DFT results

formula & space group & method & result \\
\hline
Be1 Mg3 S2 Se2 & R3m & r²SCAN & conventional cell volume (hexagonal axes) 532.8 Å³; number of formula units Z 3 \\
Ba1 Pt1 Sn3 & I4mm & HSE & unit cell volume 269.1 Å³; number of formula units Z 2 \\
Hf1 S1 Se1 & Cm & rev-vdW-DF2 & unit cell volume 419.9 Å³; number of formula units Z 6 \\
C5H3ClN2O2 & P1 & LDA & volume of the conventional unit cell 132.6 Å³; number of atoms in the cell 13 \\
Ag3 Ga2 Sr1 & P6/mmm & MS2 & unit cell volume 123.2 Å³; number of formula units Z 1; volume per atom 20.53 Å³ \\
Ba1 H2 & P6₃/mmc & r²SCAN & unit cell volume (Z = 2) 102.3 Å³ \\
Mo6 S8 Zn1 & P1̄ & r²SCAN & unit-cell volume (15 atoms) 288.6 Å³ \\
Hf1 Mo5 N6 & C2/m & GGA-PBEsol & cell volume (Z = 2) 241.5 Å³ \\
Bi1 Li1 S2 & R3̄m & SevenNet-0 (machine-learned potential) & unit-cell volume (hexagonal axes, Z = 3) 261.4 Å³ \\
Ag2CdSiO4 & I-4 & r²SCAN & unit cell volume 213.6 Å³; number of formula units Z 2 \\
Si1 U3 & I4/mcm & SCAN & cell volume 289.3 Å³; number of formula units Z 4; volume per atom 18.08 Å³ \\
Nb2Se9 & P-1 & r2SCAN+rVV10 & cell volume 571.1 Å³; number of atoms in the cell 22 \\